Computed values

Sr2ZnS3 (space group Pnma) by r²SCAN → r.m.s. amplitude of vibration of strontium parallel to the a axis at 298 K 0.105 angstrom, √⟨u_b²⟩ of Sr at 298 K 0.091 angstrom, square root of the c-axis mean-square displacement (MSD) of Sr at 298 K 0.103 angstrom, r.m.s. amplitude of vibration of zinc parallel to the a axis at 298 K 0.097 angstrom, √⟨u_b²⟩ of Zn at 298 K 0.100 angstrom, square root of the c-axis mean-square displacement (MSD) of Zn at 298 K 0.099 angstrom
orthorhombic CuInSe3Zr (space group Cmcm, orthorhombic), Se vacancy (V_Se), site 8f at 0 0.37 0.05 by r2SCAN with HSE06 band edges (remark: further charges may be stable) → (0/2+) transition level above the valence band 0.47 eV, (0/2+) transition level below the conduction band 0.32 eV
monoclinic In5MgTe8 (space group C2, monoclinic) by r2SCAN+rVV10 → C55 5.5 GPa, C66 10.0 GPa, C25 0.2 GPa
monoclinic Cl6MgPdRb (space group C2, monoclinic) by r2SCAN+rVV10 → energy above hull (E_hull) 73 meV per atom, cohesive energy E_c 3.20 eV/atom, ρ_calc 2.82 g/cm³